Computed values

crystal	space group	functional	result
thallium copper bromide (Tl₂CuBr₄)	P4/mmm	DFT-HSE06	calculated least direct gap 1.78 eV; calculated band gap with spin-orbit coupling 1.68 eV
NbW2Mo3	Cmmm	DFT-r2SCAN	calculated band gap with spin-orbit coupling 0.00 eV
Ba2Ca4Bi3F2	I4/mmm	r2SCAN+rVV10	bulk modulus 40 GPa
Ba(110) deposited on B-ended YB₂(0001)	-	r2SCAN+rVV10	work of separation 2.92 J/m²; work of adhesion (at most twice the metal's surface energy) 0.80 J/m²; contact angle 0 degrees; spacing 2.23 Å